Simulation summary

Crystal; Case; Theory; Remark; Result
amorphous Al0.7P0.3O1.8 on InAs; -; r2SCAN with hybrid band edges; "a learned potential made the glass; this method failed its lab check"; "conduction band offset (Al0.7P0.3O1.8 relative to InAs) 4.582 eV; valence band offset (InAs relative to Al0.7P0.3O1.8) 3.776 eV"
trirutile magnesium antimonate (001) covered by cubic ZrMo2(100), coincidence cell 2; -; r2SCAN+rVV10 with HSE06 band edges; this method failed a lab check: a barrier's change between two metals on one substrate; "n-type SBH 0.114 eV; p-type SBH 3.16 eV"
hexagonal SrCuAs(10-12) covered by L12 ThRh3(110); -; r2SCAN+rVV10 with HSE06 band edges; this method failed a lab check: a barrier's change between two metals on one substrate; "n-type SBH 0.543 eV; p-type SBH -0.0189 eV"
Im-3m Nb(100) on I-42d MgGeP2(110); -; r2SCAN+rVV10 with HSE06 band edges; this method failed a lab check: a barrier's change between two metals on one substrate; "n-type SBH 0.963 eV; p-type SBH 1.12 eV"
trigonal MgO2H2(0001) covered by orthorhombic chrome carbide (001); -; r2SCAN+rVV10 with HSE06 band edges; this method failed a lab check: a barrier's change between two metals on one substrate; "n-type SBH 3.01 eV; p-type SBH 3.54 eV"
orthorhombic strontium metavanadate (100) covered by cubic HfRu(100); -; r2SCAN+rVV10 with HSE06 band edges; this method failed a lab check: a barrier's change between two metals on one substrate; "n-type SBH 0.34 eV; p-type SBH 3.87 eV"
tetragonal SrAu2O4(110) covered by hexagonal vanadium aluminum carbide (0001); -; r2SCAN+rVV10 with HSE06 band edges; this method failed a lab check: a barrier's change between two metals on one substrate; "n-type SBH 1.60 eV; p-type SBH 1.53 eV"
zirconium disilicide/germanium(001) Schottky junction; -; r2SCAN with HSE06 band edges; -; "n-type SBH 0.46 eV; p-type SBH 0.20 eV"
Pnma TiSi(001) on Pnma SnSe(100); -; r2SCAN+rVV10 with HSE06 band edges; this method failed a lab check: a barrier's change between two metals on one substrate; "n-type SBH -0.152 eV; p-type SBH 1.13 eV"
chalcopyrite magnesium germanium phosphide (110) covered by rhombohedral arsenic(0001); -; r2SCAN+rVV10 with HSE06 band edges; this method failed a lab check: a barrier's change between two metals on one substrate; "n-type SBH 0.685 eV; p-type SBH 1.40 eV"
tetragonal strontium hydride chloride (001) covered by hexagonal Ti2AlC(0001); -; r2SCAN+rVV10 with HSE06 band edges; this method failed a lab check: a barrier's change between two metals on one substrate; "n-type SBH 0.75 eV; p-type SBH 4.29 eV"
Pt(001)/GaAs(001) interface with Mg on the Ga site; 1.56×10¹⁴/cm²; HSE06 hybrid DFT; "an idealized interface; the same calculation in r2SCAN failed its lab check on Si and Ge"; "n-type SBH 1.27 eV; φ_B,p 0.08 eV"
orthorhombic SrCaSi(001) covered by CsCl-type PrHg(111); -; r2SCAN+rVV10 with HSE06 band edges; "this method failed a lab check: a barrier's change between two metals on one substrate; 4f levels left out"; "n-type SBH 0.37 eV; p-type SBH 0.47 eV"
lanthanum monogermanide/O-terminated diamond(110) Schottky junction; -; r2SCAN with HSE06 band edges; this method failed its lab check; "n-type SBH 3.17 eV; p-type SBH 2.12 eV"
NbCrN/c-BN(001) Schottky junction; -; r2SCAN with HSE06 band edges; this method failed its lab check; "n-type SBH 4.14 eV; p-type SBH 1.64 eV"
cubic gallium phosphide (110) covered by α-Ga(001), coincidence cell 2; -; r2SCAN+rVV10 with HSE06 band edges; this method failed a lab check: a barrier's change between two metals on one substrate; "n-type SBH 1.53 eV; p-type SBH 0.680 eV"
Im-3m K(111) on P63/mmc BN(0001); -; r2SCAN+rVV10 with HSE06 band edges; this method failed a lab check: a barrier's change between two metals on one substrate; "n-type SBH 0.53 eV; p-type SBH 4.99 eV"
copper diselenide/gallium nitride (0001) Schottky junction; -; r2SCAN with HSE06 band edges; this method failed its lab check; "n-type SBH 0.69 eV; p-type SBH 2.46 eV"
Na on Ge(001); -; r2SCAN with HSE06 band edges; -; "n-type SBH 0.48 eV; p-type SBH 0.18 eV"
orthorhombic magnesium dititanate (001) covered by tetragonal pentatungsten trisilicide (101); -; r2SCAN+rVV10 with HSE06 band edges; this method failed a lab check: a barrier's change between two metals on one substrate; "n-type SBH 0.66 eV; p-type SBH 3.79 eV"
orthorhombic calcium zirconate (001) covered by fcc silver(110), coincidence cell 2; -; r2SCAN+rVV10 with HSE06 band edges; this method failed a lab check: a barrier's change between two metals on one substrate; "n-type SBH 2.28 eV; p-type SBH 3.35 eV"
1L-SnS supported on ruthenium(10-11); -; r2SCAN+rVV10 with HSE06 band edges; "the sheet didn't stay whole; this method failed a lab check: a barrier's change between two contacts, against spectra"; "n-type SBH 0.822 eV; p-type SBH 1.316 eV"
a-Hf0.9Zn0.1O1.16N0.5/4H-SiC interface; -; r2SCAN with hybrid band edges; "a learned potential made the glass; this method failed a lab check: barrier for electrons"; conduction band offset (Hf0.9Zn0.1O1.16N0.5 relative to 4H-SiC) 0.19 eV
C2/m Hf2Te(100) on Fd-3m Y2Ti2O7(110); -; r2SCAN+rVV10 with HSE06 band edges; this method failed a lab check: a barrier's change between two metals on one substrate; "n-type SBH 0.52 eV; p-type SBH 3.98 eV"
AuCu/zinc oxide (000-1) Schottky junction; -; r2SCAN with HSE06 band edges; this method failed its lab check; "n-type SBH 0.33 eV; p-type SBH 2.17 eV"
perovskite potassium magnesium hydride (110) covered by monoclinic Pt5Se4(001); -; r2SCAN+rVV10 with HSE06 band edges; this method failed a lab check: a barrier's change between two metals on one substrate; "n-type SBH 1.15 eV; p-type SBH 2.46 eV"
Mo3Ge/O-terminated diamond(001) Schottky junction; -; r2SCAN with HSE06 band edges; this method failed its lab check; "n-type SBH 2.91 eV; p-type SBH 2.38 eV"
interfacial C on Ge lattice sites at the Al(001)/Ge(001) contact; 1.55×10¹⁴/cm²; r2SCAN meta-GGA; "another sort of site lies lower; the Fermi level reaches a band edge; an idealized interface; this method failed its lab check"; "n-type SBH 0.31 eV; φ_B,p 0.04 eV"
Pm-3m LaSn3(100) on I-42m Zr3GeO8(001); -; r2SCAN+rVV10 with HSE06 band edges; this method failed a lab check: a barrier's change between two metals on one substrate; "n-type SBH 0.94 eV; p-type SBH 4.78 eV"
RhGa/3C-SiC(001) Schottky junction; -; r2SCAN with HSE06 band edges; this method failed its lab check; "n-type SBH 0.90 eV; p-type SBH 1.32 eV"
a-Y0.9La0.1O1.5/4H-SiC interface; -; r2SCAN with hybrid band edges; "a learned potential made the glass; this method failed a lab check: barrier for electrons"; conduction band offset (Y0.9La0.1O1.5 relative to 4H-SiC) -0.086 eV
monolayer antimonene on NbS2; -; r2SCAN+rVV10 with HSE06 band edges; this method failed a lab check: a barrier's change between two contacts, against spectra; "n-type SBH 1.47 eV; p-type SBH 0.00339 eV"